Calculated properties

crystal	space group	method	result
monoclinic Sn3SiO8	C2	PBE	cell volume 427.6 Å³; number of formula units Z 2; volume per atom 17.82 Å³
RbKHgSb	P-6m2	PBEsol	volume of the conventional unit cell 297.5 Å³; number of formula units Z 2